{"compound": "P42/mnm MgF2(101) on R3m InSe(0001)", "method": "r2SCAN+rVV10", "interfacial work of separation [J m-2]": 0.228, "d_min (film–substrate) [Å]": 2.99, "interfacial dipole [eV]": 0.320}
{"compound": "SrTeS3", "space_group": "P212121", "method": "r2SCAN+rVV10 shifted to the HSE06 gap", "computed absorption threshold measured from the band-gap energy [eV]": 0.59, "threshold energy for direct absorption of 10 per micrometer [eV]": 3.00, "α_direct at λ = 589 nm [per μm]": 0.00, "limiting efficiency of a 0.5-micrometre-thick solar cell based on the direct absorption spectrum [%]": 7.4}
{"compound": "Mg₄RhIrGe₂", "space_group": "P6̄m2", "method": "r²SCAN", "incompressibility [GPa]": 104}
{"compound": "CuInSe₂ (110)/CuGaTe₂ (110) heterojunction", "method": "HSE", "hole barrier from CuInSe₂ into CuGaTe₂ [eV]": -0.48}
{"compound": "CsZn₄SbO₇", "space_group": "P6₃mc", "method": "r²SCAN", "average QTAIM charge of Cs [e]": 0.83, "average QTAIM charge of Zn [e]": 1.30, "average QTAIM charge of Sb [e]": 3.03, "average QTAIM charge of O [e]": -1.29}
{"compound": "Ag3AsS4", "space_group": "Pmn21", "system": "Cl on S's site, site 4b at 0.23 0.66 0.58", "method": "r2SCAN with HSE06 band edges", "unpaired-spin count for q = +1": 0.00, "unpaired-spin count for q = 0": 1, "unpaired-spin count for q = -1": 0.00}
{"compound": "monteponite (CdO)", "system": "(110) plane strained biaxially by +1%", "method": "LDA", "density of states within about 0.2 eV of the Fermi energy [states/eV per atom]": 0.233, "mean Fermi velocity ⟨v_F⟩ [10⁵ m/s]": 2.288}
{"compound": "C₁₆H₁₅NO₂", "space_group": "P1̄", "method": "HSE", "computed energy band gap [eV]": 3.2}
{"compound": "aragonite-type SrCO₃", "method": "vdW-DF2, Reuss's bound, as under hydrostatic pressure", "incompressibility [GPa]": 58, "experimental value": "bulk modulus 59 GPa (strontianite (aragonite type), single crystal, 298 K, adiabatic, aggregate from single-crystal stiffnesses, Brillouin spectroscopy)"}
{"compound": "Zr₃Te₄", "space_group": "P6₃/m", "method": "r2SCAN+rVV10", "calculated density [g/cm³]": 6.19, "signed distance to the hull of all other phases (positive above) [meV/atom]": 1, "energy of cohesion [eV atom⁻¹]": 5.07, "DOS at the Fermi level [per eV per atom]": 0.29}
{"compound": "Fr₂TlTaO₄", "space_group": "Imm2", "method": "r2SCAN+rVV10", "electron DOS mass m_de [mₑ]": 2.4, "conduction-band effective DOS at room temperature [per cm³]": 9.3e+19, "energy difference between the first and second conduction bands [eV]": 0.65, "hole mass [mₑ]": 1.9, "density-of-states mass m_d* for holes [mₑ]": 3.0, "effective density of states in the valence band at room temperature [per cm³]": 1.3e+20}
{"compound": "NaLiTi₃O₇", "space_group": "Fmmm", "method": "r²SCAN", "a-axis hole effective mass [mₑ]": 0.85, "hole effective mass along the b axis [mₑ]": 1.6, "effective mass of holes in the c direction [mₑ]": 22}
{"compound": "Ac₂Al₃Si", "space_group": "Pmm2", "method": "r²SCAN", "number of electrons in occupied 3p states per Si atom": 3.0, "mean energy of the filled silicon 3p states measured from the Fermi level [eV]": -2.86}
{"compound": "SrCdSn₂O₆", "space_group": "R3̄", "method": "HSE", "ΔE_f [eV atom⁻¹]": -1.8}
{"compound": "anti-K2NiF4-type Ca₄Sb₂O", "system": "O vacancy defect (Vac(O))", "method": "r2SCAN+rVV10 with HSE06 band edges", "remark": "further charges may be stable", "unpaired-spin count for q = +1": 1, "unpaired-spin count for q = 0": 0.00}
{"compound": "HgP₂", "space_group": "C2/m", "method": "GGA-PBEsol", "lowest optical phonon frequency at Γ (imaginary shown as negative) [1/cm]": -201.5}
{"compound": "LaAg₃(CN)₆·3H₂O", "space_group": "P6₃/mcm", "method": "r2SCAN+rVV10", "m_n* parallel to the (001) plane [mₑ]": 0.38, "electron effective mass along c [mₑ]": 15}
{"compound": "LaNi₆In₆", "space_group": "Immm", "method": "r²SCAN", "number of electrons in occupied 5s states per In atom": 1.1, "mean energy of the filled indium 5s states measured from the Fermi level [eV]": -5.82, "number of electrons in occupied 5p states per In atom": 2.2, "mean energy of the filled indium 5p states measured from the Fermi level [eV]": -3.43}
{"compound": "C8H14N4OS", "space_group": "P-1", "method": "r2SCAN+rVV10", "computed direct band gap [eV]": 3.13}
{"compound": "Na4SnO4", "space_group": "P-1", "method": "r²SCAN", "net spin moment [μB/atom]": 0.0}
{"compound": "CaFeSn2O6", "space_group": "P42/nmc", "method": "r2SCAN+U", "magnetic polarization J [T]": 0.39}
{"compound": "Ti₂VSi₂Ge (010) surface", "space_group": "Cmmm", "system": "thickness t = 4.3 Å", "method": "GGA-PBEsol", "density of states within about 0.2 eV of the Fermi energy [states/eV per atom]": 0.714}
{"compound": "RhCu5", "space_group": "Cmmm", "method": "GGA-PBEsol", "cell volume per atom [Å3/atom]": 12}
{"compound": "MgTeO₄", "space_group": "P2/c", "system": "element: O, face: (1 1 -1)", "method": "r²SCAN", "surface V_O formation energy [eV]": 0.43}